{"formula": "YTiGe", "sg": "I4/mmm", "xc": "r²SCAN", "yttrium 4d occupation number per atom": 2.1, "yttrium 4d band centre (filled states only, Fermi level at zero) [eV]": -1.82, "titanium 3d occupation number per atom": 2.8, "titanium 3d band centre (filled states only, Fermi level at zero) [eV]": -1.47, "germanium 4s occupation number per atom": 1.4, "germanium 4s band centre (filled states only, Fermi level at zero) [eV]": -8.61}
{"formula": "ZnFeF5·2H2O", "sg": "Imma, no. 74", "xc": "r2SCAN+U", "hydrogen 1s occupation number per atom": 0.3, "hydrogen 1s band centre (filled states only, valence band top at zero) [eV]": -6.51, "fluorine 2p occupation number per atom": 5.7, "fluorine 2p band centre (filled states only, valence band top at zero) [eV]": -2.81}
{"formula": "Te4Zr3", "sg": "C2/m, no. 12", "xc": "r2SCAN+rVV10", "zirconium 4d occupation number per atom": 3.1, "zirconium 4d band centre (filled states only, Fermi level at zero) [eV]": -2.54, "tellurium 5s occupation number per atom": 1.7, "tellurium 5s band centre (filled states only, Fermi level at zero) [eV]": -11.97, "tellurium 5p occupation number per atom": 4.4, "tellurium 5p band centre (filled states only, Fermi level at zero) [eV]": -3.65}
{"formula": "Mo6VW", "sg": "P4/mmm, no. 123", "xc": "r²SCAN", "vanadium 3d occupation number per atom": 3.8, "vanadium 3d band centre (filled states only, Fermi level at zero) [eV]": -1.91, "tungsten 5d occupation number per atom": 4.8, "tungsten 5d band centre (filled states only, Fermi level at zero) [eV]": -2.97, "molybdenum 4d occupation number per atom": 5.2, "molybdenum 4d band centre (filled states only, Fermi level at zero) [eV]": -2.81}
{"formula": "Au2Ca5Cu", "sg": "Pbam, no. 55", "xc": "r²SCAN", "copper 3d occupation number per atom": 9.9, "copper 3d band centre (filled states only, Fermi level at zero) [eV]": -3.22, "gold 5d occupation number per atom": 9.9, "gold 5d band centre (filled states only, Fermi level at zero) [eV]": -4.75}
{"formula": "CaNNiP", "sg": "P4/nmm, no. 129", "xc": "r²SCAN", "nickel 3d occupation number per atom": 8.9, "nickel 3d band centre (filled states only, Fermi level at zero) [eV]": -2.86, "phosphorus 3p occupation number per atom": 3.3, "phosphorus 3p band centre (filled states only, Fermi level at zero) [eV]": -5.49, "nitrogen 2p occupation number per atom": 4.5, "nitrogen 2p band centre (filled states only, Fermi level at zero) [eV]": -3.91}
{"formula": "CoNi9Ti2", "sg": "P4/mmm, no. 123", "xc": "r²SCAN", "titanium 3d occupation number per atom": 3.0, "titanium 3d band centre (filled states only, Fermi level at zero) [eV]": -2.89, "cobalt 3d occupation number per atom": 7.6, "cobalt 3d band centre (filled states only, Fermi level at zero) [eV]": -3.12, "nickel 3d occupation number per atom": 8.8, "nickel 3d band centre (filled states only, Fermi level at zero) [eV]": -2.26}
{"formula": "C15H10BrHgI2N3O", "sg": "P21/m", "xc": "r2SCAN+rVV10", "bromine 4p occupation number per atom": 5.0, "bromine 4p band centre (filled states only, valence band top at zero) [eV]": -2.77}